Simulation summary

| crystal | symmetry | method | reflectance (450 nm) [%] | reflectance (550 nm) [%] | reflectance (633 nm) [%] | reflectance (650 nm) [%] |
|---|---|---|---|---|---|---|
| HfAuZn | P63/mmc | r2SCAN meta-GGA | 49 | 58 | 60 | 61 |
| Al₂NiSc₆ | P-62m | r2SCAN meta-GGA | 43 | 47 | 49 | 50 |
| RhZnGa4 | I4/mcm | r2SCAN meta-GGA | 55 | 53 | 56 | 59 |
| LaAsSe | P2₁/m | r²SCAN+rVV10 | 40 | 35 | 36 | 36 |
| AlAg₃Ca₂Ge₄ | P-4m2 | r2SCAN meta-GGA | 48 | 42 | 48 | 50 |
| VTbB₄ | Pbam | r2SCAN meta-GGA | 45 | 46 | 47 | 48 |
| Y3Sc7Ni4 | C2/m | r2SCAN meta-GGA | 48 | 51 | 52 | 53 |
| CuPt₂Mg | Cmmm | r2SCAN meta-GGA | 57 | 56 | 56 | 57 |
| Zr₈CN₂ | C2/m | r2SCAN meta-GGA | 47 | 50 | 50 | 50 |
| Y3Ni8Ga | R3m | r2SCAN meta-GGA | 51 | 56 | 59 | 58 |
| AuIrTa | Imm2 | r2SCAN meta-GGA | 56 | 51 | 48 | 47 |
| AuPd₂BaP | P4/nmm | r2SCAN meta-GGA | 40 | 48 | 49 | 48 |
| LaRh3P | I4mm | r2SCAN meta-GGA | 55 | 53 | 55 | 56 |
| SnCu₃Sr₂Ge₄ | P-4m2 | r2SCAN meta-GGA | 50 | 49 | 52 | 53 |
| Zn₆Ir₂Mg | R-3m | r2SCAN meta-GGA | 43 | 43 | 50 | 50 |
| Pd₂CuTe₂ | Ibam | r2SCAN meta-GGA | 40 | 45 | 58 | 58 |